DFT results

* Li2RhF7 [Cccm]: GGA-PBE formation energy -2.04 eV per atom
* Na<sub>2</sub>PdCl<sub>4</sub> [P4/m]: GGA-PBEsol formation energy -1.28 eV per atom